## orthorhombic Al1 Pd5 Zn2 [Pbam]
DFT-r2SCAN results
quadrupole coupling size (Al): 5.18 MHz
highest NQR line (Al): 1.45 MHz

## tetragonal C24H20BRb [I-42m]
r2SCAN+rVV10 results
quadrupole coupling size (B): 0.040 MHz
highest NQR line (B): 0.020 MHz

## orthorhombic In1 Sc1 Sn1 [Cmcm]
DFT-r2SCAN results
quadrupole coupling size (In): 43.5 MHz
highest NQR line (In): 7.16 MHz
field gradient Vzz (Sn): 19.0 ×10²¹ V/m²
field gradient's asymmetry (Sn): 0.62

## triclinic C18H38Cl4CrO4Zn2 [P-1]
r2SCAN+rVV10 results
quadrupole coupling size (Zn): 38.2 MHz
highest NQR line (Zn): 11.4 MHz

## orthorhombic Ni2 Pt1 Ti1 [Cmcm]
DFT-r2SCAN results
quadrupole coupling size (Ni): 9.06 MHz
highest NQR line (Ni): 4.68 MHz

## CaCo2In9 [P6/mmm]
DFT-r2SCAN results
quadrupole coupling size (Co): 11.0 MHz
highest NQR line (Co): 2.35 MHz

## C9H15CoNO7P2 [Cc]
r2SCAN+rVV10 results
quadrupole coupling size (Co): 101 MHz
highest NQR line (Co): 21.4 MHz

## orthorhombic Ni1 Pd1 V1 [Imm2]
DFT-r2SCAN results
quadrupole coupling size (Ni): 11.2 MHz
highest NQR line (Ni): 5.86 MHz
field gradient Vzz (Pd): 5.64 ×10²¹ V/m²
field gradient's asymmetry (Pd): 0.21
quadrupole coupling size (Pd): 89.9 MHz
highest NQR line (Pd): 26.8 MHz

## monoclinic C5H5CuN6O [P21/c]
r2SCAN+rVV10 results
quadrupole coupling size (O): 8.52 MHz
highest NQR line (O): 2.46 MHz

## tetragonal O4 S1 Zn1 [I-4]
DFT-r2SCAN results
quadrupole coupling size (S): 0.740 MHz
highest NQR line (S): 0.370 MHz
field gradient Vzz (O): 14.3 ×10²¹ V/m²
field gradient's asymmetry (O): 0.25
quadrupole coupling size (O): 8.83 MHz
highest NQR line (O): 2.62 MHz

## Ca2Pd3Zn [R-3m]
DFT-r2SCAN results
quadrupole coupling size (Pd): 196 MHz
highest NQR line (Pd): 54.4 MHz
field gradient Vzz (Zn): -6.64 ×10²¹ V/m²
field gradient's asymmetry (Zn): 0.00
quadrupole coupling size (Zn): 19.6 MHz
highest NQR line (Zn): 5.88 MHz

## Y6CuBi2 [P-62m]
r2SCAN+rVV10 results
quadrupole coupling size (Bi): 62.2 MHz
highest NQR line (Bi): 10.4 MHz

## monoclinic Co2 Ni8 V1 [C2/m]
DFT-r2SCAN results
quadrupole coupling size (Co): 26.2 MHz
highest NQR line (Co): 5.30 MHz

## tetragonal Ca1 Cr2 O8 Sc1 [I-4m2]
r2SCAN+U results
quadrupole coupling size (Sc): 19.3 MHz
highest NQR line (Sc): 4.15 MHz

## C6H7NO3S [Pca21]
r2SCAN+rVV10 results
quadrupole coupling size (S): 2.82 MHz
highest NQR line (S): 1.49 MHz

## Zr2PdZn2 [P4/mbm]
DFT-r2SCAN results
quadrupole coupling size (Pd): 167 MHz
highest NQR line (Pd): 50.2 MHz
field gradient Vzz (Zn): -0.86 ×10²¹ V/m²
field gradient's asymmetry (Zn): 0.56
quadrupole coupling size (Zn): 2.55 MHz
highest NQR line (Zn): 0.725 MHz

## monoclinic La1 Mg11 Ni1 [C2/m]
DFT-r2SCAN results
quadrupole coupling size (Ni): 4.60 MHz
highest NQR line (Ni): 2.59 MHz

## hexagonal Al3 Ir1 Sc2 [P63/mmc]
DFT-r2SCAN results
quadrupole coupling size (Al): 5.72 MHz
highest NQR line (Al): 1.68 MHz

## orthorhombic Ge1 Mn2 Ni5 [Pbam]
DFT-r2SCAN results
quadrupole coupling size (Ge): 12.1 MHz
highest NQR line (Ge): 1.94 MHz

## orthorhombic B4 Nb2 Ti1 [Immm]
DFT-r2SCAN results
quadrupole coupling size (Nb): 26.3 MHz
highest NQR line (Nb): 4.29 MHz

## monoclinic Cr1 Cs1 O6 U1 [P21/c]
r2SCAN+U results
quadrupole coupling size (Cr): 38.4 MHz
highest NQR line (Cr): 19.2 MHz

## SrMgZn2Ga [I4mm]
DFT-r2SCAN results
quadrupole coupling size (Mg): 1.47 MHz
highest NQR line (Mg): 0.442 MHz
field gradient Vzz (Zn): 3.32 ×10²¹ V/m²
field gradient's asymmetry (Zn): 0.30
quadrupole coupling size (Zn): 9.78 MHz
highest NQR line (Zn): 2.88 MHz

## monoclinic Br1 I1 Pa1 [C2/m]
r2SCAN+rVV10 results
quadrupole coupling size (Br): 23.8 MHz
highest NQR line (Br): 12.5 MHz

## rhombohedral Br6 Rb1 Sc1 Tl2 [R-3]
r2SCAN+rVV10 results
quadrupole coupling size (Br): 72.4 MHz
highest NQR line (Br): 37.8 MHz